Simulation summary

r²SCAN, with a whole hole run on ZnN2O2F4 in C2/m, no. 12, element: N, hole: whole finished: first inflection point of the N K-edge with a full core hole = 401.5 eV, N K-edge first-peak energy with a full core hole = 401.8 eV, cross-section σ at the first nitrogen K-edge NEXAFS peak with a full 1s hole = 16.381 Mb, energy of the strongest N K-edge peak (full core hole) = 401.8 eV